Crystal & Symmetry & Functional & Net moment per formula unit [μB] \\
\hline
Ge4Mo3N9 & P6_3/mmc & DFT (r2SCAN) & 0.00 \\